DFT results

1. tetragonal Y₂Ni₄As₃P in No. 115: r2SCAN meta-GGA cell volume V (10 atoms) 154.8 Å³
2. triclinic FrCs₃H₄O₄ in No. 1: r2SCAN meta-GGA cell volume V 227.1 Å³, number of formula units Z 1, volume per atom 18.93 Å³
3. tetragonal LaNi₄Al₂ in No. 139: r2SCAN meta-GGA cell volume V (14 atoms) 201.3 Å³
4. rhombohedral MgGeSSe in No. 160: PET-OMat-S (machine-learned potential) cell volume V (hexagonal axes) 249.4 Å³, number of formula units Z 3, volume per atom 20.78 Å³
5. rhombohedral Fe₆CoSi in No. 166: r2SCAN meta-GGA cell volume V (hexagonal axes, 24 atoms) 275.3 Å³, volume per atom 11.47 Å³
6. rhombohedral Au₂InSn in No. 160: DFT (PBEsol) cell volume V (hexagonal axes) 268.9 Å³, number of atoms in the cell 12
7. rhombohedral Mo₃Ru₂ in No. 166: DFT (PBEsol) cell volume V (hexagonal axes, Z = 3) 220.9 Å³, volume per atom 14.72 Å³
8. LaPtSi in P213: r2SCAN meta-GGA cell volume V (12 atoms) 269.0 Å³, volume per atom 22.42 Å³
9. orthorhombic CsCeCdSe₃ in No. 63: optB86b-vdW cell volume V 781.4 Å³, number of formula units Z 4, volume per atom 32.56 Å³
10. rhombohedral Fe₄CoMn₂Ni in No. 160: MACE-MPA-0 (machine-learned potential) cell volume V (hexagonal axes) 272.3 Å³, number of formula units Z 3
11. MoSi2-type Ti₂Pd in No. 139: r²SCAN+SOC cell volume V 95.57 Å³, number of atoms in the cell 6, volume per atom 15.93 Å³
12. monoclinic Sc₃InN₄ in No. 15: PET-OMat-S (machine-learned potential) cell volume V (32 atoms) 380.7 Å³, volume per atom 11.90 Å³
13. hexagonal BaEuCd₄ in No. 191: r2SCAN meta-GGA cell volume V (6 atoms) 180.9 Å³
14. trigonal WAlC₂ in No. 156: optB88-vdW cell volume V 51.17 Å³, number of formula units Z 1, volume per atom 12.79 Å³
15. hexagonal boron phosphide in No. 194: vdW-DF2 cell volume V 71.05 Å³, number of formula units Z 2
16. orthorhombic NbSi in No. 65: r2SCAN meta-GGA cell volume V (Z = 2) 62.71 Å³, volume per atom 15.68 Å³
17. Zn4SbPI2 in R3m: r²SCAN+rVV10 cell volume V (hexagonal axes) 629.8 Å³, number of formula units Z 3
18. rhombohedral GaAlTeS in No. 160: r²SCAN+rVV10 cell volume V (hexagonal axes) 310.4 Å³, number of atoms in the cell 12, volume per atom 25.87 Å³
19. tetragonal Zr₂Ti₂PbSb in No. 107: PET-OMAD-S (machine-learned potential) cell volume V 246.0 Å³, number of formula units Z 2, volume per atom 20.50 Å³
20. Ti3Cu2 in P4/nmm: r2SCAN meta-GGA cell volume V (Z = 2) 147.9 Å³, volume per atom 14.79 Å³
21. orthorhombic HfTi₂V₆Mn₃ in No. 71: HSE06 hybrid DFT cell volume V 323.7 Å³, number of atoms in the cell 24, volume per atom 13.49 Å³
22. rhombohedral Zr₃B₄S in No. 166: DFT (PBE) cell volume V (hexagonal axes) 289.9 Å³, number of formula units Z 3
23. monoclinic AlGa₃S₃Se in No. 8: PET-OMAD-S+D3(BJ) (machine-learned potential) cell volume V 335.7 Å³, number of formula units Z 2, volume per atom 20.98 Å³
24. rhombohedral B₂O₂S in No. 167: r²SCAN+rVV10 cell volume V (hexagonal axes) 1364 Å³, number of formula units Z 18, volume per atom 15.16 Å³
25. Li2AgBi in Fm-3m: r2SCAN meta-GGA cell volume V (Z = 4) 300.1 Å³
26. orthorhombic Li₂FeO₂ in No. 71: r²SCAN+U cell volume V 102.3 Å³, number of formula units Z 2, volume per atom 10.23 Å³
27. MgTa2S4 in Pnnm: HSE06 hybrid DFT cell volume V (Z = 2) 247.5 Å³
28. triclinic CaNi₁₀Zn₁₉ in No. 2: r2SCAN meta-GGA cell volume V 398.4 Å³, number of formula units Z 1
29. monoclinic BaCaCuS₃ in No. 12: r2SCAN meta-GGA cell volume V 578.9 Å³, number of atoms in the cell 24, volume per atom 24.12 Å³
30. tetragonal Mn₄Pt₅ in No. 139: PET-OMat-S (machine-learned potential) (remark: not the ground state) cell volume V 271.8 Å³, number of atoms in the cell 18, volume per atom 15.10 Å³
31. Fe3PtNi2 in Cmmm: EAM (force field) cell volume V (Z = 2) 138.5 Å³
32. trigonal Li₂AgF₃ in No. 164: DFT (PBEsol) cell volume V (6 atoms) 59.07 Å³, volume per atom 9.845 Å³